PBEsol+D3(BJ) gives BiAs2Te3 [P-3m1] a cell volume V of 330.3 Å³ and a number of atoms in the cell of 12. PBEsol predicts that cubic TiScBa2O6 [Fm-3m] has a unit-cell volume of 534.8 Å³ and a number of formula units Z of 4. PBE predicts that La3LuS4 [Pm-3m] has a unit cell volume (Z = 1) of 194.0 Å³. PBEsol predicts that Cu2GeTeSe2 [Cmc21] has a unit cell volume (Z = 4) of 545.6 Å³. r2SCAN predicts that cubic AlOs [Pm-3m] has a unit cell volume (2 atoms) of 26.92 Å³ and a volume per atom of 13.46 Å³. r2SCAN gives tetragonal Zn2AgPt3 [P4/mmm] a volume of the conventional unit cell of 89.26 Å³ and a number of formula units Z of 1. r2SCAN gives tetragonal VY2PO8 [I-4m2] a unit cell volume of 304.3 Å³ and a number of formula units Z of 2. PBEsol predicts that orthorhombic MgAgBa2 [Amm2] has a cell volume V of 303.3 Å³ and a number of atoms in the cell of 8. PBEsol gives γ-Nb4N3 a conventional cell volume of 163.0 Å³, a number of atoms in the cell of 14 and a volume per atom of 11.64 Å³. r2SCAN predicts that tetragonal Al3CuPr [I4mm] has a unit cell volume (10 atoms) of 191.0 Å³. r2SCAN gives tetragonal Al7CdBa2 [P-4m2] a volume of the unit cell (Z = 1) of 240.9 Å³. r2SCAN gives tetragonal Sn2PtSrSi [I4mm] a unit cell volume of 234.0 Å³, a number of atoms in the cell of 10 and a volume per atom of 23.40 Å³. LDA gives tetragonal GeSc2Se2Te2 [I-4m2] a unit cell volume (14 atoms) of 349.5 Å³ and a volume per atom of 24.96 Å³. r2SCAN predicts that orthorhombic Co4Mn3SiC [Pmmm] has a volume of the unit cell (Z = 1) of 98.01 Å³. LDA gives monoclinic ZrHfS4 [P2/m] a unit cell volume (6 atoms) of 124.6 Å³ and a volume per atom of 20.76 Å³. r2SCAN gives Ga3Al2N3As2 [Cm] a unit cell volume (20 atoms) of 297.5 Å³ and a volume per atom of 14.88 Å³.